Computed values

| formula | space group | system | method | result |
|---|---|---|---|---|
| BaIn4Se7 (barium indium selenide) | Pmn21 | (001)-oriented surface | r2SCAN | surface energy γ 0.4 J m⁻² |
| La-Mg-Ag compound LaMg6Ag | R-3m | - | r2SCAN | Re(ε) at 633 nm -22; imaginary part of the dielectric function at 633 nm 28 |